Simulation summary

Calculations on monoclinic MnAl<sub>2</sub>O<sub>5</sub> in C2/c, monoclinic with HSE06 yield a volume of the unit cell of 285.4 Å³, a number of atoms in the cell of 32 and a volume per atom of 8.920 Å³. With vdW-DF2, we obtain for In8Al2P8BiSb in Pm a unit cell volume (20 atoms) of 590.9 Å³. With r2SCAN, we obtain for monoclinic TlCu<sub>2</sub>SeS<sub>2</sub> in Cc, monoclinic a unit-cell volume (Z = 4) of 513.8 Å³. With r2SCAN+rVV10, we obtain for Ta3Sb in Pm-3n a unit cell volume of 145.0 Å³ and a number of formula units Z of 2. With r2SCAN, we obtain for tetragonal HfTa<sub>2</sub>Ir<sub>9</sub> in P4/mmm, tetragonal a unit cell volume of 179.6 Å³ and a number of atoms in the cell of 12. Calculations on tetragonal MgSnO<sub>2</sub> in P4<sub>2</sub>mc, tetragonal with r2SCAN+D3(BJ)-ATM yield a cell volume V (16 atoms) of 271.6 Å³. With MACE-MPA-0 (machine-learned potential), we obtain for AlFe2 in Fd-3m a volume of the unit cell (Z = 8) of 303.6 Å³ and a volume per atom of 12.65 Å³. With r2SCAN+rVV10, we obtain for NaAgTiBr6 in P312 a volume of the unit cell of 254.2 Å³, a number of formula units Z of 1 and a volume per atom of 28.24 Å³.